Computed values

KAu5Ga8 in P-3m1 by r2SCAN => unit-cell volume (14 atoms) 298.8 Å³
Y3GaAl2N6 in P3m1 by PBEsol => volume of the conventional unit cell (Z = 2) 340.9 Å³
LaPd2Al in R-3m by PET-OMAD-S (machine-learned potential) => unit cell volume (hexagonal axes) 244.2 Å³, number of atoms in the cell 12
Ta2P in P-62m by r2SCAN => unit cell volume (Z = 3) 139.5 Å³
Pt6Cd3Ag in Pm by PBEsol => cell volume (10 atoms) 160.4 Å³
Cd7Se2Te5 in R3m by PET-OMat-S (machine-learned potential) => unit cell volume (hexagonal axes) 1447 Å³, number of formula units Z 3
Cu7Au2Zn3 in P321 by PET-OMAD-S (machine-learned potential) => conventional cell volume 155.0 Å³, number of formula units Z 1
SnMgO2 in P4mm by PBE+D3(BJ) => conventional cell volume 68.37 Å³, number of atoms in the cell 4
CsCl-type LaHg in Pm-3m by r2SCAN+rVV10 => cell volume V (Z = 1) 57.92 Å³
NaLiTiF6 in P312 by PBEsol => conventional cell volume (Z = 1) 103.6 Å³, volume per atom 11.52 Å³
NdEuNi4 in F-43m by r2SCAN => unit-cell volume 377.8 Å³, number of formula units Z 4, volume per atom 15.74 Å³
Cs2ScTa3O10 in Cm by r2SCAN => unit-cell volume 524.5 Å³, number of atoms in the cell 32, volume per atom 16.39 Å³
Mn5ZnGa4 in P4/mmm by PBEsol => volume of the conventional unit cell 127.0 Å³, number of formula units Z 1
Pt2InAs in P-6m2 by r2SCAN+rVV10 => unit cell volume 75.04 Å³, number of formula units Z 1, volume per atom 18.76 Å³
PtAgHg3Cu3 in Pmmm by SevenNet-0 (machine-learned potential) => volume of the unit cell 135.9 Å³, number of formula units Z 1
alpha-Li3BN2 by r2SCAN => conventional cell volume 111.1 Å³, number of formula units Z 2
CsLi(N3)2 in I-42d by r2SCAN => unit cell volume (32 atoms) 604.5 Å³, volume per atom 18.89 Å³
Mo2AlRh in Pmm2 by AM05 => cell volume (4 atoms) 58.21 Å³, volume per atom 14.55 Å³
Ga3NSb2 in F222 by r2SCAN => volume of the unit cell (Z = 4) 526.6 Å³, volume per atom 21.94 Å³
DyFe3B2 in P6/mmm by r2SCAN (remark: doubtful) => unit-cell volume (Z = 1) 68.17 Å³
YTa5Ru4 in P4/mmm by r2SCAN => unit cell volume 171.1 Å³, number of formula units Z 1
double perovskite Ba2YSbO6 in Fm-3m by TPSS => unit cell volume 604.4 Å³, number of atoms in the cell 40, volume per atom 15.11 Å³
Hf2TaZr3GaBi2 in Amm2 by PBEsol => conventional cell volume (Z = 2) 383.8 Å³, volume per atom 21.32 Å³
Zn3Ga2Se6 in R3 by LDA => volume of the unit cell (hexagonal axes) 741.1 Å³, number of atoms in the cell 33
Pb2SSe in Imma by PBEsol => unit cell volume 864.0 Å³, number of formula units Z 8
CsZnAs in Cmcm by LDA => unit-cell volume 346.1 Å³, number of formula units Z 4
Y4Bi3Sb in Pm-3m by LDA => volume of the conventional unit cell (Z = 1) 233.5 Å³
H4ZnO2F2 in C2/m by BEEF-vdW => cell volume 165.1 Å³, number of formula units Z 2
Nb in Im-3m by LDA => unit cell volume 34.20 Å³, number of atoms in the cell 2
YInAlN3 in Imm2 by PBEsol => unit cell volume 142.1 Å³, number of atoms in the cell 12
CaO by r2SCAN+D3(BJ)-ATM => cell volume (8 atoms) 109.2 Å³
B1 SrS by PBE => unit-cell volume (Z = 4) 223.8 Å³, volume per atom 27.98 Å³